Calculated properties

Cr₂Co₃Ir₃ in Pm
functional: r2SCAN meta-GGA
Cr-3d N(EF) per eV per Cr atom: 0.58
Co-3d N(EF) per eV per Co atom: 0.65
Ir-5d N(EF) per eV per Ir atom: 0.40